First-principles data

Cd5S3SeTe (Imm2, orthorhombic)
functional: PBEsol
electron band mass: 0.07 m0

TlCuO (Cmcm, orthorhombic)
functional: r²SCAN
electron band mass: 0.22 m0

Ca2Br3Cl (Pm), -1.2% uniaxial strain along [001]
functional: r²SCAN
electron band mass: 0.78 m0

zinc-blende indium monophosphide (F-43m, cubic), at 6 GPa
functional: PW91
electron band mass: 0.08 m0
expt.: InP (F-43m) at ambient pressure: electron mass 0.08 m_e (300 K)